[DFT-r2SCAN] SrIrGe₂ (R-3m): cell volume V (hexagonal axes, 12 atoms) = 254.6 Å³
[DFT-r2SCAN] ordered Hf₀.₅Ti₀.₅Mn₂ (Cmc2₁): cell volume V (24 atoms) = 363.8 Å³
[DFT-r2SCAN] GaCrNbO6 (P42nm): cell volume V (18 atoms) = 186.5 Å³
[DFT (LDA)] La₂Al₂Se (R-3m): cell volume V (hexagonal axes, Z = 3) = 378.6 Å³
[DFT-PBE] Cs2KVF6 (Fm-3m): cell volume V (Z = 4) = 778.8 Å³
[SOGGA11] CuInSn (R-3m): cell volume V (hexagonal axes, 18 atoms) = 408.5 Å³
[DFT-PBEsol] Pb₃HgZn₃S₇ (R3m): cell volume V (hexagonal axes) = 1073 Å³, number of atoms in the cell = 42
[PET-OMat-S (machine-learned potential)] AuGaS₂ (I-42d): cell volume V (16 atoms) = 349.0 Å³
[SevenNet-l3i5 (machine-learned potential)] rock-salt CrN (remark: not the ground state): cell volume V = 71.85 Å³, number of formula units Z = 4
[DFT-r2SCAN] Sc₃TaO₆ (Ia-3): cell volume V = 954.4 Å³, number of formula units Z = 8
[SevenNet-0 (machine-learned potential)] FeIrNiGa (F-43m): cell volume V (16 atoms) = 207.2 Å³
[DFT-r2SCAN] Na₂LiNiH₆ (Fm-3m): cell volume V = 354.2 Å³, number of atoms in the cell = 40, volume per atom = 8.855 Å³
[DFT-PBEsol] Li₂ScAlO₄ (R-3m): cell volume V (hexagonal axes) = 534.1 Å³, number of formula units Z = 6
[DFT-PBEsol] BaWO₄ (I4₁/amd): cell volume V (24 atoms) = 453.8 Å³
[HISS] Cu₈Al (I4/mmm): cell volume V = 218.8 Å³, number of formula units Z = 2
[DFT-r2SCAN] ZnCd3STe3 (P3m1): cell volume V = 249.5 Å³, number of atoms in the cell = 8, volume per atom = 31.19 Å³
[DFT-r2SCAN] Na₃ScP₂O₈ (C2/m): cell volume V = 329.5 Å³, number of atoms in the cell = 28, volume per atom = 11.77 Å³
[r2SCAN+rVV10] Li₆OF₄ (R-3m): cell volume V (hexagonal axes, Z = 3) = 295.7 Å³, volume per atom = 8.960 Å³
[PET-MAD-S 1.6 (machine-learned potential)] WP₄ (C2/c): cell volume V (20 atoms) = 326.0 Å³, volume per atom = 16.30 Å³
[DFT (LDA)] SrSn₂S₃ (C2/m): cell volume V = 295.3 Å³, number of formula units Z = 2
[DFT-PBEsol] C14 CaMg₂: cell volume V = 331.3 Å³, number of formula units Z = 4
[DFT-r2SCAN] Sr3Ga2Cu2O5Se2 (I4/mmm): cell volume V = 420.4 Å³, number of atoms in the cell = 28, volume per atom = 15.01 Å³
[DFT-PBEsol] AuZn₂ (Immm): cell volume V (Z = 2) = 89.89 Å³, volume per atom = 14.98 Å³
[SevenNet-0 (machine-learned potential)] TiReSi (P-62m): cell volume V (9 atoms) = 130.1 Å³
[DFT-PBEsol] Na₂CdGe₂S₆ (Cc): cell volume V (Z = 4) = 1052 Å³
[DFT-r2SCAN] MgSc2CSb (P4/mmm): cell volume V (5 atoms) = 90.10 Å³
[r2SCAN+D4] As₄OS₅ (Cm): cell volume V (20 atoms) = 507.0 Å³
[DFT-r2SCAN] LaPtAuIn (F-43m): cell volume V = 357.9 Å³, number of atoms in the cell = 16
[DFT-r2SCAN] RbMnCoH5 (Imma): cell volume V (Z = 4) = 366.4 Å³
[DFT-PBE] BaCa₄Sb₃ (P-31m): cell volume V (16 atoms) = 577.6 Å³
[DFT-r2SCAN] In2CrTe4 (C2): cell volume V (14 atoms) = 485.5 Å³
[r2SCAN+rVV10] Cs₂PtIn₄ (I4/mmm): cell volume V (14 atoms) = 590.0 Å³